Calculated properties

Calculations on IrFe2Zr3 (P4/mmm) with r²SCAN yield a cell volume (6 atoms) of 101.5 Å³ and a volume per atom of 16.91 Å³.